DFT results

1. rhombohedral In4Ag (R-3m): r2SCAN ΔEf 0.02 eV atom⁻¹